Task: estimate the r²SCAN+rVV10 result for tetragonal trithallium lead pentabromide.
Answer: effective mass of electrons 0.90 m_0

Q: What does r2SCAN give for Si0.72Ge0.21B0.07O1.965 glass (remark: a learned potential made the glass)?
A: The static relative permittivity is 4.036.

Q: What does r2SCAN give for tetragonal LaYH4 (P4/nmm) (superlattice with 2/2 periodicity)?
A: The calculated density is 4.803 g/cc, the average nearest-neighbor distance ⟨dNN⟩ is 2.324 angstrom, the length of lattice vector a is 3.807 angstrom, the unit cell dimension c is 11.06 angstrom, the mean La–neighbor distance (8 nearest neighbors) is 2.425 angstrom and the mean Y–neighbor distance (8 nearest neighbors) is 2.284 angstrom.

Task: estimate the r2SCAN result for tetragonal BaScMgSn2 (I-4m2).
Answer: Bader volume averaged over Ba sites 30.1 Å^3, Bader volume averaged over Sc sites 14.9 Å^3, Bader volume averaged over Mg sites 8.7 Å^3 and Bader volume averaged over Sn sites 48.5 Å^3

Task: estimate the r2SCAN result for hexagonal Y2AgAuTe (P-6m2) (external pressure of 6 GPa).
Answer: lowest zone-center optical phonon frequency (negative if imaginary) 44.99 cm^-1

Q: What does r2SCAN give for trigonal SrPtF6 (P-31c)?
A: The electron Fröhlich parameter αe is 9.70, the hole polaron coupling constant (Froehlich alpha) is 12.4 and the effective LO phonon energy ħω_LO is 37 meV.

Q: What does r²SCAN with HSE06 band edges give for a S-on-Hg antisite defect (SHg) in orthorhombic AgHg2BS4 (Pmn2_1) (at the allowed chemical potentials that minimize its formation energy) (remark: further charges may be stable)?
A: The defect formation energy with EF halfway between the VBM and CBM is 1.43 eV.

Q: What does r²SCAN+U give for La2NiIrO6 (P21/c)?
A: The Curie temperature is 31 K, the magnetic transition temperature (MFA) is 59 K, the Curie-Weiss temperature θCW is -44 K, the spin-wave bandwidth is 45 meV, the spin-wave stiffness coefficient is 128 meV Å² and the exchange stiffness coefficient is 0.41 pJ/m.